- phosphorus replacing silicon at the interface between NiSi(100) and Si(111), 1.3×10¹⁴ per cm²: r2SCAN meta-GGA (remark: an idealized interface; this method failed its lab check) Schottky barrier height change for electrons relative to the clean interface -0.04 eV
- F interstitial at the Al(001)/Si(001) interface, 1.69×10¹⁴ per cm²: r2SCAN meta-GGA (remark: another sort of site lies lower; a lone dopant may differ; an idealized interface; this method failed its lab check) Schottky barrier height change for electrons relative to the clean interface 0.00 eV